DFT results

Cs₃YF₆ [Ia-3, no. 206]
functional: r2SCAN+rVV10
cell volume V (80 atoms): 2008 Å³
volume per atom: 25.10 Å³

Au₂SnSb [R-3m, no. 166]
functional: DFT-PBEsol
unit cell volume (hexagonal axes): 270.4 Å³
number of atoms in the cell: 12